DFT results

Crystal & Space group & Theory & Heat of formation [eV atom⁻¹] \\
\hline
RbNaZrF$_6$ & C2/m & r²SCAN0 & -3.72 \\
BaRh$_2$P$_2$ & I4/mmm & r2SCAN & -1.10 \\
Cs2AgPdI5 & Pmm2 & r²SCAN+rVV10 & -0.94 \\
Sr$_7$Au$_3$ & P6$_3$mc & r2SCAN & -0.54 \\